Simulation summary

With rVV10, we obtain for SeOF2 [Pca21] (at 8 GPa) a wavenumber of the lowest-lying optical phonon at the Brillouin zone centre (negative if imaginary) of 26.56 cm⁻¹.

With DFT-r2SCAN, we obtain for La₃Ge₃Si [Imm2, orthorhombic] a worst-axis ρ_0λ of 47.6 ×10⁻¹⁶ Ω m².

Calculations on MgZnSSe [Cc, monoclinic] with DFT-r2SCAN yield a mean high-frequency relative permittivity of 4.854 and an orientationally averaged refractive index in the long-wavelength limit of 2.203.

Calculations on KLaGeS₄ [P2₁, monoclinic] with r2SCAN+rVV10 and r2SCAN (remark: signs depend on the cell's orientation) yield a piezoelectric stress coefficient e34 of -0.05 C/m² and a piezoelectric stress coefficient e36 of 0.05 C/m².

With DFT-r2SCAN, we obtain for YBiO3 [C2/c] (remark: without LO-TO splitting) an ω_max(Γ) of 622 cm⁻¹.

Calculations on the lithium copper palladium chloride LiCuPdCl₆ [P4₂nm, tetragonal] with DFT-r2SCAN yield a shortest Cu–Cl bond length of 2.29 angstrom, a shortest Pd–Cl bond length of 2.32 angstrom and a shortest Li–Cl bond length of 2.42 angstrom.

With DFT-r2SCAN, we obtain for intermetallic La₂Au [I4/mcm, tetragonal] a ⟨V_Bader⟩(La) of 30.8 Å³ and a ⟨V_Bader⟩(Au) of 32.8 Å³.

Calculations on Ti₂TeS₂ [P2₁/m, monoclinic] with DFT-r2SCAN yield a shear modulus of elasticity of 30.7 GPa, a Young's modulus E of 75.9 GPa, a Poisson's coefficient ν of 0.24, a ρ_calc of 4.40 g/cc, a bulk modulus of 46.1 GPa and an elastic anisotropy (universal index) of 0.90.